Compound	Symmetry	Method	Net moment [μB/atom]
Ni4SnAs3	Imm2	r2SCAN	0.00